DFT results

Calculations on conduction electrons in PdTeI2 [#2] with r2SCAN with spin–orbit coupling (remark: The undoped crystal's own electrons and holes change the coefficient by 10 μV/K or more up to 10¹⁸ per cm³ at 300 K, up to 10¹⁹ at 600 K and up to 10²⁰ at 900 K, and the second set's often at heavier doping and lower temperature too. Those values hang on the gap, and on giving electrons and holes the same relaxation time. r2SCAN usually makes a gap too narrow. HSE06 gives these bands a gap of 0.49 eV) yield a max. power factor/τ (T = 300 K) of 10 ×10¹⁰ W/(m K² s), a max. power factor/τ (T = 600 K) of 27 ×10¹⁰ W/(m K² s) and a max. power factor/τ (T = 900 K) of 42 ×10¹⁰ W/(m K² s). With HSE06 with spin–orbit coupling, we obtain for holes in sodium scandium chloride NaScCl4 [#60] (remark: The holes are so heavy that they may hop rather than move in bands, which the calculation assumes) a max. power factor/τ (T = 600 K) of 6.7 ×10¹⁰ W/(m K² s) and a max. power factor/τ (T = 900 K) of 6.8 ×10¹⁰ W/(m K² s). With r2SCAN with spin–orbit coupling, we obtain for conduction electrons in calcium tin sulfide Ca4SnS5 [#79] a (S²σ/τ)_max at T = 300 K subject to abs(S) ≥ 100 μV/K of 11 ×10¹⁰ W/(m K² s). With HSE06 with spin–orbit coupling, we obtain for holes in RbNbB2O6 [#31] a max. power factor/τ (T = 300 K) of 20 ×10¹⁰ W/(m K² s), a max. power factor/τ (T = 600 K) of 34 ×10¹⁰ W/(m K² s) and a max. power factor/τ (T = 900 K) of 41 ×10¹⁰ W/(m K² s). With HSE06, we obtain for conduction electrons in half-Heusler HoPtBi a (S²σ/τ)_max at T = 600 K subject to abs(S) ≥ 100 μV/K of 7.2 ×10¹⁰ W/(m K² s). Calculations on electrons in C5H8LiNO4 [P1] with r2SCAN with spin–orbit coupling (remark: The electrons are so heavy that they may hop rather than move in bands, which the calculation assumes) yield a max. power factor/τ (T = 300 K) of 5.4 ×10¹⁰ W/(m K² s), a max. power factor/τ (T = 600 K) of 6.1 ×10¹⁰ W/(m K² s) and a max. power factor/τ (T = 900 K) of 6.0 ×10¹⁰ W/(m K² s). Calculations on conduction electrons in silver tantalum sulfide AgTaS3 [#63] with r2SCAN with spin–orbit coupling (remark: The undoped crystal's own electrons and holes change the coefficient by 10 μV/K or more up to 10¹⁹ per cm³ at 300 K, up to 10²⁰ at 600 K and up to 10²⁰ at 900 K, and the second set's often at heavier doping and lower temperature too. Those values, of which some even have their sign reversed, hang on the gap, and on giving electrons and holes the same relaxation time. r2SCAN usually makes a gap too narrow. HSE06 gives these bands a gap of 0.41 eV) yield a max. power factor/τ (T = 300 K) of 3.1 ×10¹⁰ W/(m K² s), a max. power factor/τ (T = 600 K) of 10 ×10¹⁰ W/(m K² s) and a max. power factor/τ (T = 900 K) of 19 ×10¹⁰ W/(m K² s). Calculations on conduction electrons in sodium thulium sulfide NaTmS2 [#166] with r2SCAN with spin–orbit coupling yield a max. power factor/τ (T = 300 K) of 13 ×10¹⁰ W/(m K² s), a max. power factor/τ (T = 600 K) of 35 ×10¹⁰ W/(m K² s) and a max. power factor/τ (T = 900 K) of 64 ×10¹⁰ W/(m K² s). With r2SCAN with spin–orbit coupling, we obtain for holes in MgAlON [#29] a max. power factor/τ (T = 300 K) of 10 ×10¹⁰ W/(m K² s), a max. power factor/τ (T = 600 K) of 17 ×10¹⁰ W/(m K² s) and a max. power factor/τ (T = 900 K) of 23 ×10¹⁰ W/(m K² s). With r2SCAN with spin–orbit coupling, we obtain for conduction electrons in indium phosphide InP5 [#26] (remark: The undoped crystal's own electrons and holes change the coefficient by 10 μV/K or more up to 10¹⁸ per cm³ at 600 K and up to 10¹⁹ at 900 K, and the second set's often at heavier doping and lower temperature too. Those values hang on the gap, and on giving electrons and holes the same relaxation time. r2SCAN usually makes a gap too narrow. HSE06 gives these bands a gap of 0.90 eV) a max. power factor/τ (T = 300 K) of 9.8 ×10¹⁰ W/(m K² s), a max. power factor/τ (T = 600 K) of 25 ×10¹⁰ W/(m K² s) and a max. power factor/τ (T = 900 K) of 37 ×10¹⁰ W/(m K² s). With r2SCAN with spin–orbit coupling, we obtain for holes in Li2O (lithia) [#136] a max. power factor/τ (T = 300 K) of 8.8 ×10¹⁰ W/(m K² s), a max. power factor/τ (T = 600 K) of 22 ×10¹⁰ W/(m K² s) and a max. power factor/τ (T = 900 K) of 36 ×10¹⁰ W/(m K² s). With r2SCAN with spin–orbit coupling, we obtain for conduction electrons in Ag3PSe4 [#31] (remark: The undoped crystal's own electrons and holes change the coefficient by 10 μV/K or more up to 10¹⁸ per cm³ at 900 K, and the second set's often at heavier doping and lower temperature too. Those values hang on the gap, and on giving electrons and holes the same relaxation time. r2SCAN usually makes a gap too narrow. HSE06 gives these bands a gap of 1.40 eV) a max. power factor/τ (T = 300 K) of 3.8 ×10¹⁰ W/(m K² s), a max. power factor/τ (T = 600 K) of 12 ×10¹⁰ W/(m K² s) and a max. power factor/τ (T = 900 K) of 19 ×10¹⁰ W/(m K² s). With HSE06 with spin–orbit coupling, we obtain for holes in Ca2AgScTe4 [P2/m] a max. power factor/τ (T = 300 K) of 4.2 ×10¹⁰ W/(m K² s), a max. power factor/τ (T = 600 K) of 12 ×10¹⁰ W/(m K² s) and a max. power factor/τ (T = 900 K) of 22 ×10¹⁰ W/(m K² s). Calculations on conduction electrons in GaSbS3 [#62] with r2SCAN with spin–orbit coupling yield a max. power factor/τ (T = 300 K) of 3.5 ×10¹⁰ W/(m K² s) and a max. power factor/τ (T = 900 K) of 19 ×10¹⁰ W/(m K² s). Calculations on conduction electrons in Y(NO3)3 (yttrium(III) nitrate) [#14] with HSE06 with spin–orbit coupling yield a max. power factor/τ (T = 300 K) of 4.8 ×10¹⁰ W/(m K² s), a max. power factor/τ (T = 600 K) of 7.2 ×10¹⁰ W/(m K² s) and a max. power factor/τ (T = 900 K) of 7.6 ×10¹⁰ W/(m K² s). With r2SCAN with spin–orbit coupling, we obtain for conduction electrons in orthorhombic CZSiS a max. power factor/τ (T = 300 K) of 12 ×10¹⁰ W/(m K² s), a max. power factor/τ (T = 600 K) of 34 ×10¹⁰ W/(m K² s) and a max. power factor/τ (T = 900 K) of 58 ×10¹⁰ W/(m K² s). With r2SCAN with spin–orbit coupling, we obtain for conduction electrons in barium zinc uranium oxide Ba2ZnUO6 [#225] (remark: The undoped crystal's own electrons and holes change the coefficient by 10 μV/K or more up to 10¹⁹ per cm³ at 900 K, and the second set's often at heavier doping and lower temperature too. Those values, of which some even have their sign reversed, hang on the gap, and on giving electrons and holes the same relaxation time. r2SCAN usually makes a gap too narrow. HSE06 gives these bands a gap of 3.27 eV; The electrons are so heavy that they may hop rather than move in bands, which the calculation assumes) a max. power factor/τ (T = 300 K) of 0.16 ×10¹⁰ W/(m K² s), a max. power factor/τ (T = 600 K) of 0.081 ×10¹⁰ W/(m K² s) and a max. power factor/τ (T = 900 K) of 0.054 ×10¹⁰ W/(m K² s). Calculations on holes in Ba2GeTe2Se2 [P21/m] with r2SCAN with spin–orbit coupling (remark: The undoped crystal's own electrons and holes change the coefficient by 10 μV/K or more up to 10¹⁸ per cm³ at 900 K, and the second set's often at heavier doping and lower temperature too. Those values hang on the gap, and on giving electrons and holes the same relaxation time. r2SCAN usually makes a gap too narrow. HSE06 gives these bands a gap of 1.42 eV) yield a max. power factor/τ (T = 300 K) of 3.3 ×10¹⁰ W/(m K² s), a max. power factor/τ (T = 600 K) of 8.4 ×10¹⁰ W/(m K² s) and a max. power factor/τ (T = 900 K) of 13 ×10¹⁰ W/(m K² s). With r2SCAN with spin–orbit coupling, we obtain for holes in calcium tin fluoride CaSn2F6 [#2] a max. power factor/τ (T = 300 K) of 10 ×10¹⁰ W/(m K² s), a max. power factor/τ (T = 600 K) of 16 ×10¹⁰ W/(m K² s) and a max. power factor/τ (T = 900 K) of 17 ×10¹⁰ W/(m K² s). Calculations on holes in CsNaS [P4/nmm] with HSE06 with spin–orbit coupling yield a max. power factor/τ (T = 300 K) of 9.2 ×10¹⁰ W/(m K² s), a max. power factor/τ (T = 600 K) of 26 ×10¹⁰ W/(m K² s) and a max. power factor/τ (T = 900 K) of 34 ×10¹⁰ W/(m K² s). With r2SCAN with spin–orbit coupling, we obtain for holes in mercury cadmium telluride HgCd2Te3 [#9] (remark: The undoped crystal's own electrons and holes change the coefficient by 10 μV/K or more up to 10¹⁸ per cm³ at 600 K and up to 10¹⁹ at 900 K, and the second set's often at heavier doping and lower temperature too. Those values, of which some even have their sign reversed, hang on the gap, and on giving electrons and holes the same relaxation time. r2SCAN usually makes a gap too narrow. HSE06 gives these bands a gap of 0.72 eV) a max. power factor/τ (T = 300 K) of 5.2 ×10¹⁰ W/(m K² s), a max. power factor/τ (T = 600 K) of 15 ×10¹⁰ W/(m K² s) and a max. power factor/τ (T = 900 K) of 27 ×10¹⁰ W/(m K² s). Calculations on conduction electrons in rubidium tin oxide Rb2Sn2O3 [#166] with r2SCAN with spin–orbit coupling yield a max. power factor/τ (T = 300 K) of 4.2 ×10¹⁰ W/(m K² s), a max. power factor/τ (T = 600 K) of 15 ×10¹⁰ W/(m K² s) and a max. power factor/τ (T = 900 K) of 30 ×10¹⁰ W/(m K² s). With r2SCAN with spin–orbit coupling, we obtain for conduction electrons in SiAsTe3 [#148] (remark: The undoped crystal's own electrons and holes change the coefficient by 10 μV/K or more up to 10¹⁹ per cm³ at 900 K, and the second set's often at heavier doping and lower temperature too. Those values hang on the gap, and on giving electrons and holes the same relaxation time. r2SCAN usually makes a gap too narrow. HSE06 gives these bands a gap of 0.89 eV) a max. power factor/τ (T = 300 K) of 12 ×10¹⁰ W/(m K² s), a max. power factor/τ (T = 600 K) of 30 ×10¹⁰ W/(m K² s) and a max. power factor/τ (T = 900 K) of 42 ×10¹⁰ W/(m K² s). Calculations on conduction electrons in Rb2Pb(SeO4)2 [#166] with HSE06 with spin–orbit coupling yield a max. power factor/τ (T = 300 K) of 4.5 ×10¹⁰ W/(m K² s), a max. power factor/τ (T = 600 K) of 10 ×10¹⁰ W/(m K² s) and a max. power factor/τ (T = 900 K) of 13 ×10¹⁰ W/(m K² s).